AuSn2Bi in C2/m, monoclinic by PET-OMat-S (machine-learned potential) → unit-cell volume 220.6 Å³, number of atoms in the cell 8
Pt2Ge in Pnma by r2SCAN meta-GGA → cell volume (12 atoms) 187.7 Å³
ScZrMoTc3 in R3m, rhombohedral by r2SCAN meta-GGA → unit cell volume (hexagonal axes, Z = 3) 309.4 Å³
RbCoPuCl6 in C2, monoclinic by r2SCAN+U+rVV10 → conventional cell volume 554.6 Å³, number of formula units Z 2